Formula	Space group	Method	Heat of formation [eV atom⁻¹]
Cr2Co	Fd-3m	OFR2	0.3
Be₅O₂₄Si₆Zn₇	P1	hybrid DFT (HSE06)	-2.4
Nb2MoS6	C2/m	r2SCAN+rVV10	-1.1
ordered NaHf₁.₅Zr₀.₅N₃	Cm	DFT (PBEsol)	-1.5